Calculated properties

a-Zr₀.₅₁La₀.₂₆Ti₀.₁₂Si₀.₁₁O₁.₈₇ was studied in r2SCAN+rVV10 (remark: a learned potential made the glass), where its optical relative permittivity ε_opt equals 4.26 and its static dielectric constant equals 20.7.
a-Si₀.₅₈B₀.₃₂P₀.₁O₁.₈₉ was studied in r2SCAN+rVV10 (remark: a learned potential made the glass; the cells have voids), where its optical relative permittivity ε_opt equals 2.17 and its static dielectric constant equals 3.89.
a-Sn₀.₇₈In₀.₁₇Si₀.₀₅O₁.₉₁₅ was studied in r2SCAN+rVV10 (remark: a learned potential made the glass), where its optical relative permittivity ε_opt equals 4.20 and its static dielectric constant equals 14.7.
amorphous Ge20Si16Sb7Se57 was studied in r2SCAN+rVV10 (remark: a learned potential made the glass), where its optical relative permittivity ε_opt equals 7.84 and its static dielectric constant equals 14.2.